1. monoclinic MgMnP2O7 (space group #5), temperature: 300, mass of: Mg, mass: 300.0: Boltzmann equation in r²SCAN+U, with Mg's mass set to 300 mean width of the phonons, as a share of their frequency, at 300 K by the Boltzmann equation in r2SCAN+U, with one element's mass changed 7.47 %, share of the lattice thermal conductivity that is tunnelling between modes at 300 K by the Boltzmann equation in r2SCAN+U, with one element's mass changed 24.12 %, share of the heat-carrying phonons' scattering that is by four-phonon collisions at 300 K by the Boltzmann equation in r2SCAN+U, with one element's mass changed 22.8 %, free path beyond which half of the heat is carried at 300 K by the Boltzmann equation in r2SCAN+U, with one element's mass changed 2.1 nm